Calculated properties

## Y5C3P [P21/m]
DFT (r2SCAN) results
conventional cell volume: 1390 Å³
number of atoms in the cell: 72

## Cs2H2FI3 [Fmm2]
vdW-DF3-opt2 results
unit cell volume: 1198 Å³
number of atoms in the cell: 32
volume per atom: 37.42 Å³

## Sn3PbO8 [Immm]
DFT (PBEsol) results
volume of the unit cell (Z = 2): 304.3 Å³

## AgBiTe2 [R-3m]
r2SCAN+rVV10 results
unit cell volume (hexagonal axes, 12 atoms): 348.4 Å³

## LaY2In3 [P-3m1]
DFT (PBE) results
unit cell volume: 169.5 Å³
number of atoms in the cell: 6

## Ba2BiInS5 [Cmc21]
rVV10 results
cell volume: 1008 Å³
number of atoms in the cell: 36

## SrPbHf2O6 [P4/mmm]
SevenNet-0 (machine-learned potential) results
unit cell volume (10 atoms): 142.6 Å³
volume per atom: 14.26 Å³

## CdSn2MgO4 [P4mm]
rev-vdW-DF2 results
cell volume: 136.9 Å³
number of formula units Z: 1
volume per atom: 17.11 Å³

## SrYPtGa [Amm2]
hybrid DFT (HSE06) results
conventional cell volume: 211.1 Å³
number of atoms in the cell: 8

## AuAsSe4 [C2/c]
SevenNet-l3i5 (machine-learned potential) results
remark: doubtful: it relaxed to a cell whose proportions differ from the given one's by over 8%
unit cell volume: 661.2 Å³
number of formula units Z: 4
volume per atom: 27.55 Å³

## Ca16MnV15O48 [P-1]
r2SCAN+U results
volume of the unit cell: 857.6 Å³
number of atoms in the cell: 80

## InAl5Sb2As4 [Pm]
DFT-LDA results
conventional cell volume (12 atoms): 301.0 Å³
volume per atom: 25.08 Å³

## HfTaC2 [P4/mmm]
DFT (r2SCAN) results
cell volume V (Z = 1): 46.84 Å³

## TiTaSiGe [Pmmn]
PET-OMat-S (machine-learned potential) results
unit cell volume: 127.7 Å³
number of formula units Z: 2

## NbNi4As2 [P42/mnm]
DFT (r2SCAN) results
volume of the conventional unit cell: 177.7 Å³
number of formula units Z: 2

## BaTi2O4 [C2]
r2SCAN+U results
unit cell volume: 476.8 Å³
number of atoms in the cell: 28

## CuAuCl2 [C2/c]
optB86b-vdW results
unit cell volume: 361.6 Å³
number of atoms in the cell: 16

## EuNdCo17 [R3m]
PBE+U results
cell volume V (hexagonal axes): 739.9 Å³
number of atoms in the cell: 57
volume per atom: 12.98 Å³

## CaMgP [I4/mmm]
DFT-LDA results
cell volume: 239.4 Å³
number of atoms in the cell: 12
volume per atom: 19.95 Å³

## Ca2SeTe [R-3m]
DFT-LDA results
volume of the conventional unit cell (hexagonal axes): 326.8 Å³
number of formula units Z: 3
volume per atom: 27.24 Å³

## Ta2WMoAl12 [Pmmm]
PET-OMAD-S (machine-learned potential) results
unit cell volume: 242.8 Å³
number of atoms in the cell: 16

## BaYSi4N7 [P63mc]
DFT (r2SCAN) results
conventional cell volume (Z = 2): 313.8 Å³
volume per atom: 12.07 Å³

## cubic rubidium tantalate
r2SCAN+SOC results
unit-cell volume (5 atoms): 65.52 Å³

## BeCdGe2As4 [I-4]
DFT (PBEsol) results
unit-cell volume (Z = 2): 356.0 Å³